Simulation summary

Cs2CrPu2S6 (C2/m, No. 12) was studied in r²SCAN+rVV10, where its hull distance equals 48 meV per atom, its cohesive energy Ec equals 4.48 eV/atom, its D(EF) equals 0.59 per eV per atom, its band value of the electronic specific heat coefficient equals 15.4 mJ/(mol K²) and its mass density equals 5.19 g/cc. LaMnRuSi2 (I-4m2) was studied in r2SCAN, where its hull distance equals 14 meV per atom, its cohesive energy Ec equals 5.33 eV/atom, its D(EF) equals 0.29 per eV per atom, its band value of the electronic specific heat coefficient equals 3.45 mJ/(mol K²) and its mass density equals 6.57 g/cc. AgIn (Pmmn, No. 59) was studied in r2SCAN, where its hull distance equals 62 meV per atom, its cohesive energy Ec equals 2.63 eV/atom, its D(EF) equals 0.28 per eV per atom, its band value of the electronic specific heat coefficient equals 1.30 mJ/(mol K²) and its mass density equals 8.99 g/cc. Within r2SCAN, BaAuIn2Ga (I4mm, No. 107) is found to have a hull distance of 0.0 meV per atom, a cohesive energy Ec of 3.24 eV/atom, a D(EF) of 0.37 per eV per atom, a band value of the electronic specific heat coefficient of 4.35 mJ/(mol K²), a mass density of 8.15 g/cc and a spin-orbit-corrected formation energy per atom of -0.631 eV/atom.